formula  symmetry  method  result
Ga4GeSb2Se  I-42m  r²SCAN  temperature derivative of the valence band maximum energy at 300 K without thermal expansion 0.14 meV/K; ZPR_v at fixed lattice constants 17 meV; electron–phonon renormalisation of the valence band maximum at 300 K with fixed lattice parameters 48 meV
tetragonal MgHg2CdSe4  I-42m  r²SCAN  temperature derivative of the valence band maximum energy at 300 K without thermal expansion 0.11 meV/K; ZPR_v at fixed lattice constants 31 meV; electron–phonon renormalisation of the valence band maximum at 300 K with fixed lattice parameters 51 meV
monoclinic BiRuS  P2_1/c  r²SCAN  temperature derivative of the valence band maximum energy at 300 K without thermal expansion 0.13 meV/K; ZPR_v at fixed lattice constants 26 meV; electron–phonon renormalisation of the valence band maximum at 300 K with fixed lattice parameters 49 meV
LiBiF4  I41/a  r²SCAN  slope of the CB edge energy vs. temperature at T = 300 K in a fixed cell -0.99 meV/K; CBM ZPR (fixed lattice) -410 meV; CB edge energy shift ΔEc at 300 K excluding lattice expansion -584 meV
MgCdTe2  Pmn21  r²SCAN  slope of the CB edge energy vs. temperature at T = 300 K in a fixed cell -0.28 meV/K; CBM ZPR (fixed lattice) -25 meV; CB edge energy shift ΔEc at 300 K excluding lattice expansion -96 meV
Sr3Al4O9  P-1  r²SCAN  slope of the CB edge energy vs. temperature at T = 300 K in a fixed cell -0.37 meV/K; CBM ZPR (fixed lattice) -187 meV; CB edge energy shift ΔEc at 300 K excluding lattice expansion -251 meV
anti-ReO3 copper nitride  -  r²SCAN  slope of the CB edge energy vs. temperature at T = 300 K in a fixed cell -0.11 meV/K; CBM ZPR (fixed lattice) -8 meV; CB edge energy shift ΔEc at 300 K excluding lattice expansion -33 meV
orthorhombic calcium thiosilicate  Pnma  r²SCAN  slope of the CB edge energy vs. temperature at T = 300 K in a fixed cell -0.28 meV/K; CBM ZPR (fixed lattice) -114 meV; CB edge energy shift ΔEc at 300 K excluding lattice expansion -161 meV
3R-molybdenum ditelluride  R3m  r²SCAN  slope of the CB edge energy vs. temperature at T = 300 K in a fixed cell -0.20 meV/K; CBM ZPR (fixed lattice) -23 meV; CB edge energy shift ΔEc at 300 K excluding lattice expansion -67 meV
Ca3Al2O6  I4/mmm  r²SCAN  temperature derivative of the valence band maximum energy at 300 K without thermal expansion 0.13 meV/K; ZPR_v at fixed lattice constants 272 meV; electron–phonon renormalisation of the valence band maximum at 300 K with fixed lattice parameters 282 meV